First-principles data

When Pt₃Se in #63 is calculated with AM05 (remark: doubtful: it includes the strain energy of another functional's geometry), the formation enthalpy is 0.11 eV/atom. When a selenium-for-sulfur substitution in Li₄P₂S₆ in #164 (site 6i at 0.23 0.77 0.24) is calculated with r2SCAN with HSE06 band edges (remark: further charges may be stable), the free-to-bound emission linewidth at 300 K (electron capture in charge state +1) is 0.44 eV. When LiMgTeI in #160 is calculated with PBEsol, the bulk modulus is 24 GPa. We ran revTPSS on CaTlSbBr₂Cl₄ in #5 and found that its computed smallest valence-to-conduction band gap at the same k-point is 3.251 eV. When WFe₃ in #63 is calculated with r2SCAN, the magnetic polarization (J = μ_0M) from r2SCAN is 1.41 T. When CsCaNpCl₆ in #163 is calculated with r2SCAN+rVV10, the E_hull is 88 meV per atom, the atomisation energy per atom is 4.29 eV/atom, the density ρ is 3.18 g/cc and the heat of formation with spin-orbit effects included is -2.472 eV/atom. When GdCr₂Ge₂ in #139 is calculated with r2SCAN, the mean atomic volume is 18.3 A^3/atom. When AlHf₄N₄ in #87 is calculated with r2SCAN, the mean atomic volume is 12.3 A^3/atom. When CoGa2 in P4/mmm is calculated with r2SCAN, the density ρ is 7.51 g/cc and the formation energy ΔEcp relative to the most competing phases is -17 meV per atom. We ran HSE06 on distorted inverse spinel LiCuVO₄ and found that its formation enthalpy is -1.93 eV/atom. When RbBr3 in R-3m (on the lattice of KBr3) is calculated with r2SCAN, the elastic stiffness c11 is 10.70 GPa, the elastic stiffness c12 is 13.74 GPa, the elastic stiffness c13 is 15.08 GPa, the elastic stiffness c33 is 24.83 GPa and the elastic stiffness c44 is -2.29 GPa. We ran DD-RSH-CAM on Si on Zn's site in chalcopyrite ZnSiAs2 in I-42d and found that its E(2+/+) - E_VBM is 1.09 eV, its E_CBM - E(2+/+) is 0.68 eV, its E(+/0) - E_VBM is 1.33 eV and its donor ionization energy (+/0) is 0.44 eV. We ran HSE06 on the neutral zinc vacancy in La₃ZnO in #74 (30-atom cell) and found that its density of states within about 0.4 eV of the Fermi energy is 0.565 states/eV per atom. We ran PBEsol on InSbS₃Se in #1 (remark: doubtful: it relaxed to a cell whose proportions differ from the given one's by over 8%) and found that its mean atomic volume is 27.8 A^3/atom. We ran r2SCAN, from the Fermi surface on ScGa in #221 and found that its average plasma frequency ωp is 3.82 eV. We ran r2SCAN+rVV10 shifted to the HSE06 gap on C₁₄H₁₇N₃O₃ in #2 and found that its computed energy difference ΔE (absorption onset minus band gap) is 0.05 eV, its threshold energy for direct absorption of 10 per micrometer is 3.53 eV, its optical absorption coefficient for vertical transitions at a wavelength of 589 nm is 0.00 per μm and its ideal PCE at 0.5 μm absorber thickness (direct transitions only) is 10.0 %. When Ni5O6 in C2/m is calculated with r2SCAN+U, the average Bader charge of Ni is 1.37 e and the average Bader charge of O is -1.14 e. When CaNi₂Al₃ in #191 is calculated with r2SCAN, the formation enthalpy is -0.48 eV/atom. We ran r2SCAN on Ti₄N₃ in #139 and found that its ε1 at 633 nm is -5.0 and its imaginary part of the relative permittivity at 633 nm is 17. When PdPt₃ in #65 is calculated with r2SCAN, the reflectance at 450 nm is 71 %, the reflectance at 550 nm is 77 %, the reflectance at 633 nm is 79 % and the reflectance at 650 nm is 79 %. We ran r2SCAN on Sc₅SiSe₅ in #8 and found that its density ρ is 4.42 g/cc, its formation energy ΔEcp relative to the most competing phases is 40 meV per atom, its atomisation energy per atom is 5.12 eV/atom and its density of states at the Fermi energy is 0.26 per eV per atom. We ran r2SCAN+U+rVV10 on MgCr2F12 in P-1 and found that its 24 component of the elastic stiffness tensor in Voigt notation is 4.0 GPa, its 25 component of the elastic stiffness tensor in Voigt notation is 1.1 GPa, its 26 component of the elastic stiffness tensor in Voigt notation is -1.9 GPa, its 34 component of the elastic stiffness tensor in Voigt notation is 0.4 GPa, its 35 component of the elastic stiffness tensor in Voigt notation is 2.7 GPa and its 36 component of the elastic stiffness tensor in Voigt notation is -1.4 GPa. When La₈RuAg₂C in #2 is calculated with r2SCAN, the magnetisation μ0M is 0.029 T and the P(EF) is -4 %. We ran r2SCAN on Sm3(BO3)S3 in P-1 and found that its valence-band separation Ev1 − Ev2 is 0.16 eV. When the random-alloy phase of Mg₀.₂₃₃Ca₀.₇₆₇CN₂ in #166 is calculated with HSE06, the computed Eg (with SOC) is 4.88 eV, the smallest vertical energy gap at the Brillouin-zone points calculated is 5.68 eV and the computed bowing parameter b of the energy gap is 0.58 eV. We ran optB88-vdW on wolframite-type MgWO₄ (+2% biaxial strain in the (001) plane, other dimensions held) and found that its computed smallest valence-to-conduction band gap at the same k-point is 3.582 eV. In experiments on unstrained MgWO4 (wolframite, P2/c), the band gap is 4.06 eV (direct, optical absorption). When Ca₂NiP in #38 is calculated with r2SCAN, the absorption cross section per unit volume of a small sphere in water from 400 to 700 nm is 23 μm²/μm³ and the absorption cross section per unit volume of a small sphere in water from 700 to 1350 nm is 7.3 μm²/μm³. We ran HSE06 on Al₆TaV₃O₁₆ in #1 (remark: the magnetic order is undecided) and found that its largest local moment is 1.50 Bohr magnetons, its magnetisation μ0M is 0.08 T and its energetic preference for ferromagnetism over the lowest-lying alternative ordering is -4 meV per magnetic atom. We ran r2SCAN+U on Tl₂HgPuCl₆ in #146 and found that its local magnetic moment on Pu is 3.88 Bohr magnetons. When LuAgSn in #186 is calculated with r2SCAN, the imaginary part of the dielectric constant due to interband transitions at 0.5 eV is 6.7, the imaginary part of the dielectric constant due to interband transitions at 0.75 eV is 3.5, the imaginary part of the dielectric constant due to interband transitions at 1 eV is 21, the imaginary part of the dielectric constant due to interband transitions at 1.25 eV is 15, the imaginary part of the dielectric constant due to interband transitions at 1.5 eV is 12 and the imaginary part of the dielectric constant due to interband transitions at 2 eV is 35. When Nb₆CuP₂ in #189 is calculated with LDA (VWN), the computed energy gap is 0.00 eV. We ran r2SCAN+rVV10 on (CH₇N₄)(N₂SO₂F₅) in #2 and found that its bulk modulus is 18 GPa.